Simulation summary

Calculations on monoclinic Cl6KLiMo in No. 9 with r2SCAN+U+rVV10 yield a net moment of 0.2 μB per atom.
Calculations on monoclinic Ca2FeO6Pt in No. 12 with r2SCAN+U yield a net moment of 0.0 μB per atom.
Calculations on triclinic Ba2CrInN4 in No. 2 with r2SCAN yield a net moment of 0.0 μB per atom.
Calculations on monoclinic Br4RbU in No. 15 with r2SCAN+U yield a net moment of 0.5 μB per atom.
Calculations on CaCoCrVSe6 in P-1 with r2SCAN (remark: the magnetic order is undecided) yield a net moment of 0.4 μB per atom.
Calculations on orthorhombic Au4GaPt2 in No. 65 with r2SCAN yield a net moment of 0.0 μB per atom.
Calculations on La3Fe2Pd2Ge4 in Immm with r2SCAN yield a net moment of 0.0 μB per atom.
With r2SCAN+rVV10, we obtain for orthorhombic AsGa3Li2Te4 in No. 36 a net moment of 0.0 μB per atom.